First-principles data

Task: estimate the r2SCAN+U result for Be3Mn4Si3O12Se (P-43n, #218).
Answer: energy above hull 0.0 meV/atom and density 3.43 g/cm³

Task: estimate the r2SCAN result for Y6OsO12 (R-3, #148).
Answer: energy above hull 0.0 meV/atom, cohesive energy 6.85 eV/atom, density 5.94 g/cm³ and formation energy with spin-orbit coupling -3.335 eV/atom

Task: estimate the r2SCAN+rVV10 result for K4La3YS8 (R-3m, #166).
Answer: energy above hull 8 meV/atom, cohesive energy 5.03 eV/atom and density 3.42 g/cm³

Task: estimate the r2SCAN result for Ca3UN4 (P2/c, #13).
Answer: energy above hull 0.0 meV/atom, cohesive energy 5.37 eV/atom, density 5.80 g/cm³ and formation energy with spin-orbit coupling -1.538 eV/atom

Task: estimate the r2SCAN+rVV10 result for C8H4K2O4 (P2_1/c, #14).
Answer: energy above hull 122 meV/atom, cohesive energy 5.43 eV/atom and density 1.91 g/cm³

Q: What does r2SCAN+U+rVV10 give for TlCuNpBr6 (P-31c, #163)?
A: The energy above hull is 56 meV/atom, the density is 5.46 g/cm³ and the formation energy with spin-orbit coupling is -1.178 eV/atom.

Q: What does r2SCAN+rVV10 give for Rb2NaPaTe4 (P2/m)?
A: The energy above hull is 6 meV/atom, the cohesive energy is 3.63 eV/atom, the density is 5.13 g/cm³ and the formation energy with spin-orbit coupling is -1.184 eV/atom.

Q: What does r2SCAN+U+rVV10 give for NiTcCl6 (P-31m, #162)?
A: The energy above hull is 28 meV/atom and the density is 3.23 g/cm³.

Task: estimate the r2SCAN+rVV10 result for ZrSn2Se4 (Pbam, #55).
Answer: energy above hull 38 meV/atom, cohesive energy 4.30 eV/atom, density 5.37 g/cm³ and formation energy with spin-orbit coupling -0.904 eV/atom

Task: estimate the r2SCAN result for Rb2BiMoO4(PO4) (Ibca).
Answer: energy above hull 0.0 meV/atom, cohesive energy 4.94 eV/atom, density 4.63 g/cm³ and formation energy with spin-orbit coupling -2.166 eV/atom

Q: What does r2SCAN+U give for Na2Mn2Fe(PO4)3 (C2)?
A: The energy above hull is 4 meV/atom and the density is 3.67 g/cm³.

Q: What does r2SCAN give for Ga3V8Mo4S24 (P1, #1)?
A: The energy above hull is 25 meV/atom, the cohesive energy is 4.64 eV/atom and the density is 4.25 g/cm³.

Task: estimate the r2SCAN result for RbBaSiO3(OH) (P2_1, #4).
Answer: energy above hull 26 meV/atom, cohesive energy 5.20 eV/atom and density 4.14 g/cm³

Q: What does r2SCAN+U+rVV10 give for Rb3MnCl5 (I4/mcm, #140)?
A: The energy above hull is 19 meV/atom and the density is 3.01 g/cm³.

Task: estimate the r2SCAN+rVV10 result for RbUTaS6 (P312, #149).
Answer: energy above hull 97 meV/atom, cohesive energy 5.00 eV/atom, density 4.37 g/cm³ and formation energy with spin-orbit coupling -1.282 eV/atom

Q: What does r2SCAN+rVV10 give for C12H44Cl12In2N6O4 (P-1, #2)?
A: The energy above hull is 84 meV/atom, the cohesive energy is 3.80 eV/atom and the density is 1.91 g/cm³.

Task: estimate the r2SCAN+rVV10 result for Sr2Ag2US6 (C2/m, #12).
Answer: energy above hull 58 meV/atom, cohesive energy 4.54 eV/atom, density 4.79 g/cm³ and formation energy with spin-orbit coupling -1.405 eV/atom

Q: What does r2SCAN+rVV10 give for Rb2BaCaBr6 (P21/c)?
A: The energy above hull is 43 meV/atom, the cohesive energy is 3.73 eV/atom and the density is 3.65 g/cm³.

Q: What does r2SCAN+rVV10 give for Rb3Os2Br9 (P6_3/mmc, #194)?
A: The energy above hull is 60 meV/atom, the cohesive energy is 3.35 eV/atom, the density is 5.39 g/cm³ and the formation energy with spin-orbit coupling is -0.990 eV/atom.

Q: What does r2SCAN+rVV10 give for FrAgThS3 (Cmcm, #63)?
A: The energy above hull is 0.0 meV/atom, the density is 6.27 g/cm³ and the formation energy with spin-orbit coupling is -1.639 eV/atom.

Q: What does r2SCAN give for Li8Cu5O10 (Cm)?
A: The energy above hull is 28 meV/atom, the cohesive energy is 4.06 eV/atom and the density is 3.96 g/cm³.

Q: What does r2SCAN+rVV10 give for KH2At (P2_1/m, #11)?
A: The energy above hull is 39 meV/atom, the density is 3.49 g/cm³ and the formation energy with spin-orbit coupling is -0.650 eV/atom.

Task: estimate the r2SCAN+rVV10 result for C18H14N4OS (P2_1, #4).
Answer: energy above hull 223 meV/atom, cohesive energy 5.20 eV/atom and density 1.47 g/cm³

Q: What does r2SCAN+U+rVV10 give for RbNiCrCl6 (P312, #149)?
A: The energy above hull is 36 meV/atom and the density is 2.82 g/cm³.

Q: What does r2SCAN+rVV10 give for RbAg2BrCl2 (P2_1/m, #11)?
A: The energy above hull is 46 meV/atom, the cohesive energy is 2.97 eV/atom and the density is 4.54 g/cm³.

Q: What does r2SCAN give for MgV2Co3Sb3 (Cc, #9)?
A: The energy above hull is 0.0 meV/atom, the cohesive energy is 3.94 eV/atom, the density is 7.52 g/cm³ and the formation energy with spin-orbit coupling is -0.284 eV/atom.

Task: estimate the r2SCAN+U result for Na3V(CO3)(PO4) (P21/m).
Answer: energy above hull 32 meV/atom and density 2.97 g/cm³

Q: What does r2SCAN give for Zn2SiO4 (Pnma, #62)?
A: The energy above hull is 63 meV/atom, the cohesive energy is 4.91 eV/atom and the density is 5.02 g/cm³.
Experimentally, Zn2SiO4 (willemite, R-3) has a density of 3.9 g/cm³.

Q: What does r2SCAN give for KMn(CN)3 (P2_1/c, #14)?
A: The energy above hull is 138 meV/atom, the cohesive energy is 5.37 eV/atom and the density is 2.28 g/cm³.

Q: What does r2SCAN+rVV10 give for InAlF4 (C2/m, #12)?
A: The energy above hull is 76 meV/atom, the cohesive energy is 4.82 eV/atom and the density is 4.03 g/cm³.

Task: estimate the r2SCAN+rVV10 result for K2SCl4 (I4/mmm, #139).
Answer: energy above hull 61 meV/atom, cohesive energy 2.85 eV/atom and density 2.13 g/cm³

Task: estimate the r2SCAN+rVV10 result for Cd4TeSe3 (R3m, #160).
Answer: energy above hull 14 meV/atom, cohesive energy 2.65 eV/atom, density 5.66 g/cm³ and formation energy with spin-orbit coupling -0.656 eV/atom